First-principles data

Sn6AsTe3Se2 (C2/m), 119Sn Mössbauer spectrum / r2SCAN+rVV10 / mean isomer shift against CaSnO3 or SnO2: 3.33 mm/s